Simulation summary

At the r²SCAN+rVV10 level, tetragonal K4H2S [No. 141] shows a m_h (∥ ab) of 27 mₑ and a hole eff. mass (c direction) of 25 mₑ. At the r²SCAN+rVV10 level, triclinic Li2SrOsCl8 [No. 2] shows a hole mass m_h at 20 degrees from [1−10] of 9.8 mₑ and a hole mass m_h at 19 degrees from [110] of 19 mₑ.